LiZr3C2 (space group P63/mmc) by r²SCAN -> cell volume (Z = 2) 208.3 Å³, volume per atom 17.36 Å³
Sc5Si2Bi2 (space group Cmce, no. 64) by r²SCAN -> cell volume (Z = 4) 802.4 Å³
Ga4SbAs3 (space group P-43m, no. 215) by PET-OMat-S (machine-learned potential) -> cell volume 202.8 Å³, number of atoms in the cell 8
rubidium thallium bismuth oxide (RbTlBi2O4) (space group C2, no. 5) by r²SCAN -> cell volume 346.4 Å³, number of atoms in the cell 16
Al2B3N4Sb (space group Imm2, no. 44) by PET-OMAD-S (machine-learned potential) -> cell volume (20 atoms) 210.3 Å³, volume per atom 10.52 Å³
scandium tin oxide (Sc2SnO5) (space group Cc, no. 9) by r2SCAN+rVV10 -> cell volume (Z = 4) 389.1 Å³
potassium manganese telluride (KMnTe2) (space group I-4m2, no. 119) by r²SCAN -> cell volume (8 atoms) 269.2 Å³
Sb2Se2Te (space group R-3m, no. 166) by MACE-MPA-0+D3(BJ) (machine-learned potential) -> cell volume (hexagonal axes) 418.1 Å³, number of atoms in the cell 15
Eu-Ir-Cu-Zn compound EuIrCuZn (space group R3m, no. 160) by HSE06 -> cell volume (hexagonal axes) 250.0 Å³, number of formula units Z 3
rubidium scandium silver fluoride (Rb2ScAgF6) (space group R-3, no. 148) by BEEF-vdW -> cell volume (hexagonal axes, Z = 3) 562.2 Å³
B3 beryllium monosulfide by r²SCAN -> cell volume 115.7 Å³, number of atoms in the cell 8
Rh-Pt compound RhPt3 (space group R-3m, no. 166) by SevenNet-l3i5 (machine-learned potential) -> cell volume (hexagonal axes) 186.8 Å³, number of atoms in the cell 12
strontium yttrium molybdenum fluoride (SrY7Mo8F48) (space group P-1, no. 2) by r2SCAN+U -> cell volume (Z = 1) 1162 Å³
MgHg2Pb2S5 (space group Imm2) by PBEsol -> cell volume (20 atoms) 561.1 Å³
thallium tetrathiophosphate (space group R3m, no. 160) by r2SCAN+rVV10 -> cell volume (hexagonal axes) 605.5 Å³, number of formula units Z 3
Be5Hf (space group P6/mmm) by PBEsol -> cell volume 59.96 Å³, number of formula units Z 1
SnPd2Cu (space group P4/mmm) by PBEsol -> cell volume 60.30 Å³, number of formula units Z 1, volume per atom 15.07 Å³
Sn(PO4)(OH) (space group P-1, no. 2) by HSE06 -> cell volume (16 atoms) 186.6 Å³, volume per atom 11.66 Å³
Zr3N2O3 (space group Cmc2_1, no. 36) by PBE -> cell volume (32 atoms) 466.2 Å³, volume per atom 14.57 Å³
calcium rhodium copper arsenide (Ca12RhCu11As12) (space group P-62m, no. 189) by HSE06 -> cell volume (Z = 1) 727.9 Å³, volume per atom 20.22 Å³
Au3InBi (space group P3m1) by SevenNet-l3i5 (machine-learned potential) -> cell volume 118.0 Å³, number of formula units Z 1, volume per atom 23.60 Å³
beta-quartz germanium(IV) oxide (space group P6_222, no. 180) by rigid-ion Morse (force field) -> cell volume 153.8 Å³, number of atoms in the cell 9, volume per atom 17.09 Å³
Ca-Ag compound CaAg2 (space group Imma, no. 74) by r2SCAN+rVV10 -> cell volume 271.0 Å³, number of formula units Z 4, volume per atom 22.58 Å³
Ca2PdAu3Al2 (space group P3m1) by HSE06 -> cell volume 166.1 Å³, number of atoms in the cell 8